Q: What does r2SCAN give for Pr3UO6Cl3 (P6_3/m)?
A: The modulus of elasticity in shear is 46.0 GPa, the Young's modulus (Y) is 118 GPa, the Poisson coefficient is 0.28, the ρ is 6.60 g/cm^3, the bulk modulus of elasticity is 90.5 GPa and the universal anisotropy index (5G_V/G_R + K_V/K_R − 6) is 0.23.

Q: What does r2SCAN give for ZnIn3S4 (R-3m)?
A: The modulus of elasticity in shear is 16 GPa and the Young's modulus (Y) is 40 GPa.

Q: What does r2SCAN give for C15 HfZn2?
A: The modulus of elasticity in shear is 76.9 GPa, the Young's modulus (Y) is 191 GPa, the Poisson coefficient is 0.24, the ρ is 10.6 g/cm^3, the bulk modulus of elasticity is 122 GPa and the universal anisotropy index (5G_V/G_R + K_V/K_R − 6) is 0.02.

Q: What does r2SCAN+rVV10 give for Cd3TeS2 (Cc)?
A: The modulus of elasticity in shear is 15 GPa and the Young's modulus (Y) is 42 GPa.